1. AlInSi (F-43m), constrained to the LiAlSi lattice: LDA density of states within about 0.2 eV of the Fermi level 0.323 states/eV per atom, mean Fermi velocity 9.469 10⁵ m/s
2. Br2Fe, nanosheet, bilayer, 180° twist, Br on top of Br: PBE density of states within about 0.2 eV of the Fermi level 0.861 states/eV per atom, spin polarisation near the Fermi level -100 %, largest spin moment on one atom 3.384 μB
3. epsilon-Ti2N (P42/mnm): r2SCAN density of states within about 0.2 eV of the Fermi level 0.453 states/eV per atom, Drude plasma energy (mean over directions) 3.913 eV, Drude plasma energy (in the basal plane) 3.086 eV, Drude plasma energy (along c) 5.184 eV, resistivity times mean free path, ρλ (mean over directions) 13.05 10⁻¹⁶ Ω m², resistivity times mean free path, ρλ (in the basal plane) 21.13 10⁻¹⁶ Ω m²
4. AgMoO3 (Pm-3m): PBEsol (remark: doubtful) density of states within about 0.2 eV of the Fermi level 0.237 states/eV per atom
5. AsGa2P (R-3m): PBEsol density of states within about 0.2 eV of the Fermi level 0.462 states/eV per atom, mean Fermi velocity 8.395 10⁵ m/s
6. alpha′-Ag3In (Pm-3m), -1.5% biaxial strain in the (001) plane: PBEsol+D3(BJ) density of states within about 0.2 eV of the Fermi level 0.275 states/eV per atom, mean Fermi velocity 12.24 10⁵ m/s
7. TaSi2C3 (I-4m2): PBEsol density of states within about 0.2 eV of the Fermi level 0.355 states/eV per atom, shear modulus (Hill average) 80.76 GPa, Young's modulus (Hill average) 215.0 GPa, elastic constant C11 396.0 GPa, elastic constant C12 77.40 GPa, elastic constant C13 160.0 GPa
8. C2NbTa (P4/mmm): r2SCAN density of states within about 0.2 eV of the Fermi level 0.326 states/eV per atom, mean Fermi velocity 8.982 10⁵ m/s, Drude plasma energy (mean over directions) 7.888 eV, Drude plasma energy (in the basal plane) 7.842 eV, Drude plasma energy (along c) 7.979 eV, resistivity times mean free path, ρλ (mean over directions) 7.243 10⁻¹⁶ Ω m²